First-principles data

We ran r2SCAN+rVV10 on Al1 Cd1 Sb1 Te1 (R3m) and found that its dω_max/dP is 8.5 cm-1/GPa, its −∂ln ν/∂ln V for the topmost phonon mode is 1.38, its lowest Grüneisen parameter among modes from 50 cm-1 upward is 1.06 and its K0 is 49 GPa.
We ran r2SCAN+U on B2 Bi1 Mn1 O6 (P-1) (remark: without LO-TO splitting) and found that its maximum zone-center phonon frequency (no LO-TO splitting) is 1299 cm⁻¹.